First-principles data

RuPd₂NiGe₂ (space group P-4m2) was studied in r2SCAN, where its conventional cell volume (6 atoms) equals 86.39 Å³ and its volume per atom equals 14.40 Å³. LaO(O2) (space group P-4m2) was studied in r2SCAN, where its conventional cell volume (8 atoms) equals 114.4 Å³ and its volume per atom equals 14.30 Å³. BaCaMg₄As₄ (space group Cmme) was studied in r2SCAN+D3(BJ), where its conventional cell volume equals 961.4 Å³ and its number of formula units Z equals 4. Within r2SCAN, BaSr₃CaO₅ (space group Cm) is found to have a conventional cell volume of 346.7 Å³ and a number of formula units Z of 2. InAl₃AsP₃ (space group Amm2) was studied in PBEsol, where its conventional cell volume equals 355.1 Å³, its number of formula units Z equals 2 and its volume per atom equals 22.19 Å³. B2 nickel monoaluminide was studied in EAM (force field), where its conventional cell volume equals 26.68 Å³, its number of formula units Z equals 1 and its volume per atom equals 13.34 Å³. CsLiSeO4 (space group F-43m) was studied in HSE06, where its conventional cell volume (28 atoms) equals 545.4 Å³. CoTiF₆ (space group R-3) was studied in r2SCAN+U, where its conventional cell volume (hexagonal axes, 24 atoms) equals 313.4 Å³. Within GFN1-xTB (tight binding), MoTi5N6 (space group P4/mmm) is found to have a conventional cell volume of 110.3 Å³, a number of atoms in the cell of 12 and a volume per atom of 9.190 Å³. tetragonal TlS (space group I4/mcm) was studied in r2SCAN+D4, where its conventional cell volume (16 atoms) equals 436.3 Å³ and its volume per atom equals 27.27 Å³. HfTiCoIn (space group P4mm) was studied in PBEsol, where its conventional cell volume (4 atoms) equals 67.28 Å³. Within LDA, SnGe₇ (space group I-42m) is found to have a conventional cell volume (16 atoms) of 370.1 Å³ and a volume per atom of 23.13 Å³. Within r2SCAN, HgTiTe2 (space group P63/mmc) is found to have a conventional cell volume of 240.4 Å³, a number of formula units Z of 2 and a volume per atom of 30.05 Å³. sodium tetrahydroxoborate (NaB(OH)₄) (space group P2₁2₁2₁) was studied in r2SCAN+rVV10, where its conventional cell volume equals 320.4 Å³ and its number of atoms in the cell equals 40. Mg₂Pt₃O₈ (space group R-3m) was studied in B3LYP, where its conventional cell volume (hexagonal axes, Z = 3) equals 468.0 Å³ and its volume per atom equals 12.00 Å³. Within rVV10, C₆H₂Br₄ (space group P2₁/c) is found to have a conventional cell volume (24 atoms) of 413.2 Å³. BaAl₂O(BO₃)₂ (space group R32) was studied in r2SCAN, where its conventional cell volume (hexagonal axes, Z = 3) equals 535.7 Å³. Within PBEsol, CsRbS2 (space group Imm2) is found to have a conventional cell volume of 309.7 Å³ and a number of formula units Z of 2. Within r2SCAN, Ba₄Zn₃Si₅ (space group P-6m2) is found to have a conventional cell volume of 318.7 Å³ and a number of formula units Z of 1. Within SevenNet-0 (machine-learned potential), ScAl₃N₄ (space group Pm-3m) is found to have a conventional cell volume of 74.35 Å³, a number of formula units Z of 1 and a volume per atom of 9.294 Å³. RbNaMoF₆ (space group P312) was studied in PBEsol, where its conventional cell volume equals 167.9 Å³, its number of formula units Z equals 1 and its volume per atom equals 18.66 Å³. CrC₂O₄F₆ (space group R-3m) was studied in r2SCAN+rVV10, where its conventional cell volume (hexagonal axes, Z = 3) equals 588.1 Å³ and its volume per atom equals 15.08 Å³. Within r2SCAN+rVV10+SOC, C3H9ClSn (space group P21/m) is found to have a conventional cell volume of 320.0 Å³, a number of formula units Z of 2 and a volume per atom of 11.43 Å³. Within HSE06, SrYMg₄Pt₂ (space group Amm2) is found to have a conventional cell volume (16 atoms) of 370.5 Å³. Within r2SCAN, KRb₃Ge₂As₄ (space group Cm) is found to have a conventional cell volume of 662.4 Å³ and a number of formula units Z of 2. CuAu-I-type platinum manganese was studied in PBEsol (remark: doubtful: the run may have ended in a false, metastable or unconverged electronic or spin state), where its conventional cell volume equals 27.79 Å³ and its number of atoms in the cell equals 2. CsSnPBr₆ (space group P312) was studied in SCAN, where its conventional cell volume (9 atoms) equals 362.5 Å³ and its volume per atom equals 40.28 Å³. Within PET-MAD-S 1.6 (machine-learned potential), W4Pt4Ag3Au (space group I4mm) is found to have a conventional cell volume of 386.8 Å³, a number of formula units Z of 2 and a volume per atom of 16.11 Å³. Within r2SCAN+rVV10, Mg₂Al₂Se₃S₂ (space group P-3m1) is found to have a conventional cell volume (9 atoms) of 197.6 Å³. Within r2SCAN+rVV10, (NH₄)₂(I₂)I₂ (space group C2/m) is found to have a conventional cell volume (28 atoms) of 568.1 Å³. RhPtAl2 (space group Fm-3m) was studied in PBEsol, where its conventional cell volume equals 219.6 Å³, its number of atoms in the cell equals 16 and its volume per atom equals 13.72 Å³. chromium(III) oxide chloride (CrOCl) (space group Pmmn) was studied in PBE, where its conventional cell volume (Z = 2) equals 108.4 Å³ and its volume per atom equals 18.07 Å³.